First-principles data

Crystal & Space group & Functional & Unsigned quadrupole coupling constant (QCC) of Hf [MHz] & Highest ν$_{NQR}$(Hf) [MHz] \\
\hline
Li$_{2}$MgHfO$_{4}$ & I-4m2 & r²SCAN & 1537 & 329 \\